Computed values

ZnRh2Se4 (Fd-3m), Zn vacancy; HSE06; (−2/−1) CTL above the VBM: 0.59 eV; (−2/−1) CTL below the CBM: 0.75 eV
monoclinic Ca$_3$ZnCoO$_6$ (C2/c), neutral Zn vacancy, Zn-rich conditions; r²SCAN+U; change in net magnetic moment: 0.0 Bohr magnetons
orthorhombic Sr$_2$Ag$_5$Zn$_5$ (Pmmm); r2SCAN; unscreened free-carrier plasma energy ħω_p: 6.22 eV; minimum unscreened plasma energy over polarizations: 5.22 eV; energy of the lowest plasmon mode: 8.44 eV; localised surface plasmon Q factor (−ε$_1$/ε$_2$) for 633 nm light: 1.5; total solar absorptance of an opaque surface: 21 %; visible light transmittance of a 10 nm film: 39 %
melt-quenched amorphous Ge–Sb–Te–Se (30 at.% Ge, 16 at.% Sb, 48 at.% Te and 6 at.% Se); r²SCAN+rVV10 (remark: a learned potential made the glass); harmonic vibrational heat capacity per unit mass at 500 K: 0.230 J/g·K; harmonic vibrational heat capacity per unit mass at 600 K: 0.231 J/g·K
AmI2 (P21/c); r²SCAN+rVV10 shifted to the HSE06 gap; refractive index at 589 nm at 19° to the c axis: 2.36; index of refraction at 11° to the a-axis for a wavelength of 589 nm: 2.41; refractive index n along [010] at λ = 589 nm: 2.43
FrK3F4 (Cmmm); PET-MAD-S 1.6 (machine-learned potential); frequency of the lowest Γ-point optical mode (negative values denote imaginary frequencies): 46.39 1/cm
tetragonal YSc$_2$Rh$_3$ (P4/mmm); r2SCAN; ρλ product along the least favorable axis: 17.6 ×10⁻¹⁶ Ω m²
MoTeSe (P-3m1); r²SCAN+D4; barrier height for layer gliding: 1.84 meV/Å²; energy barrier for interlayer sliding at the more resistant gap if two exist: 3.67 meV/Å²